First-principles data

Compound; Symmetry; Functional; Unit-cell volume [Å³]; Number of atoms in the cell
tetragonal ordered Mg₀.₂Cd₀.₄Zn₀.₄Te; I-4m2; r²SCAN; 643.7; 20